DFT results

Calculations on the hafnium vanadium gallium nitride HfV3Ga2N2 (P3m1) with DFT-PBEsol yield a unit cell volume (8 atoms) of 98.64 Å³.